Computed values

When Sr2PtZnN (P4/mmm) (on the lattice of Sr2NiZnN) is calculated with rev-vdW-DF2 (remark: doubtful), the near-Fermi-level density of states (DOS, window half-width ≈ 0.2 eV) is 0.615 states/eV per atom.